DFT results

According to HSE, MgCd3S3Se (space group P3m1) (at 2 GPa) has a lowest Γ-point phonon frequency excluding acoustic modes (imaginary reported as negative) of 32.05 cm^-1.
At the vdW-DF2 level, Ca1 Cu4 Rh1 (space group F-43m) (on the lattice of CaAgCu4) shows a N(E) within ~0.2 eV of E$_{F}$ of 0.415 states/eV per atom.
At the r²SCAN+rVV10 with HSE06 band edges level, Pm-3m TiTc(100) on I-4 ZnAl2Te4(100) (remark: this method failed a lab check: a barrier's change between two metals on one substrate) shows a Φ$_{Bn}$ of 1.06 eV and a Φ$_{Bp}$ of 1.14 eV.
At the MACE-MPA-0 (machine-learned potential) level, Ir1 Y1 (space group P6$_{3}$/mmc) shows a lowest Γ-point phonon frequency excluding acoustic modes (imaginary reported as negative) of 90.64 cm^-1.